Simulation summary

| Formula | Symmetry | System | Functional | Remark | Result |
|---|---|---|---|---|---|
| Ba5CmO6 | C2/m, no. 12 | - | r²SCAN | - | n(O 2p) per atom summed over filled states 5.2; centre of gravity of the occupied O 2p states with respect to the Fermi energy -4.24 eV |
| CdAt2 | I-42d, no. 122 | - | r²SCAN | - | Debye temperature derived from elastic moduli 77.11 K |
| Mo2Ti4Si3C3 | C2/c, no. 15 | - | r²SCAN | - | average QTAIM charge of Ti 1.53 e; average QTAIM charge of Mo 0.83 e; average QTAIM charge of Si -0.82 e; average QTAIM charge of C -1.77 e |
| PtPd2Sr4 | R-3m, no. 166 | - | r²SCAN | - | electric field gradient (EFG) Vzz at palladium nuclei -0.58 ×10²¹ V/m²; EFG asymmetry parameter η at the Pd site 0.00; abs(CQ) for Pd 9.20 MHz; highest NQR transition frequency for Pd 2.76 MHz |
| In2BiSe4 | P4/nnc, no. 126 | at 300 kelvin | r²SCAN+rVV10 | - | lattice thermal conductivity along the a axis 1.5 W/(m·K); lattice contribution to the b-axis thermal conductivity 1.5 W/(m·K); c-axis lattice thermal conductivity 2.5 W/(m·K) |
| SnCuDy | P63mc, no. 186 | - | r²SCAN | - | ħω_p 2.01 eV; RMS Fermi velocity 5.35 ×10⁵ m/s; figure of merit ρ0λ 72.5 ×10⁻¹⁶ Ω m²; lowest Drude plasma frequency 1.33 eV; maximum Drude plasma frequency 2.27 eV; ρλ product along the best axis 58.7 ×10⁻¹⁶ Ω m² |
| GdTlNa2I6 | C2, no. 5 | - | r²SCAN+rVV10 | - | minimum Gd–I interatomic distance 3.05 angstrom; minimum Na–I interatomic distance 3.15 angstrom; minimum Tl–I interatomic distance 3.40 angstrom |
| BiMnSe2Br | C2/m | - | r²SCAN+rVV10 | - | hole effective mass along a 0.48 m0; effective mass of holes in the b direction 0.57 m0; m*h,∥c 4.4 m0 |
| α-BIBO | C2, no. 5 | - | LAK | - | formation energy per atom -2.28 eV per atom |
| Rb2Sn2O3 | R-3m | electrons | HSE06 with spin–orbit coupling | - | S (600 K, doping 1e+18 cm⁻³) -490 μV K⁻¹; S (600 K, doping 1e+19 cm⁻³) -299 μV K⁻¹; S (600 K, doping 1e+20 cm⁻³) -149 μV K⁻¹; S (600 K, doping 1e+21 cm⁻³) -56 μV K⁻¹ |
| Au3K4I | R-3m, no. 166 | - | r²SCAN | - | formation energy relative to the convex hull 52 meV per atom; cohesive energy per atom 2.49 eV per atom; density 5.51 g/cm³; E_form (SOC) -0.578 eV per atom |
| Tl3BSe3 | P21/m, no. 11 | electrons | HSE06 with spin–orbit coupling | - | S (300 K, doping 1e+18 cm⁻³) -460 μV K⁻¹; S (300 K, doping 1e+19 cm⁻³) -272 μV K⁻¹; S (300 K, doping 1e+20 cm⁻³) -118 μV K⁻¹; S (300 K, doping 1e+21 cm⁻³) -27 μV K⁻¹ |
| AmSb5O12 | R-3m, no. 166 | - | r²SCAN | - | atomic volume 13.9 Å³ per atom |
| In2FeTe4 | I-4, no. 82 | - | r²SCAN+rVV10 | - | n(Fe 3d) per atom summed over filled states 6.5; VBM-referenced center of mass of the occupied Fe 3d partial DOS -3.08 eV; n(In 5s) per atom summed over filled states 1.1; VBM-referenced center of mass of the occupied In 5s partial DOS -6.22 eV; n(In 5p) per atom summed over filled states 1.7; n(Te 5s) per atom summed over filled states 1.7 |
| PtGe2 (platinum digermanide) | P21/c, no. 14 | - | r²SCAN | - | reflectance at 450 nm 46 %; reflectance at 550 nm 45 %; reflectance at 633 nm 49 %; reflectance at 650 nm 51 % |
| MgCsRbBrCl3 | I4mm, no. 107 | - | PET-OMAD-S (machine-learned potential) | without LO-TO splitting | top zone-centre optical mode 260 cm-1 |